At the optB88-vdW level, Sr₂Ti₂Sb₂OF₂ in #139 (+2% (001) biaxial strain) shows an average volume per atom of 20 Å³ per atom.

At the r²SCAN with HSE06 band edges level, interstitial Na in Na3AgO2 in Ibam shows a (0/1+) level relative to the valence band maximum of 2.08 eV and a donor ionization energy (0/1+) of 0.20 eV.